DFT results

We ran HSE06 hybrid DFT on Cd1 Cl6 Rh1 Tl1 in P312 (+0.5% biaxial strain in the (10-10) plane) and found that its lowest optical phonon at the zone centre (negative if imaginary) is 29.17 cm⁻¹.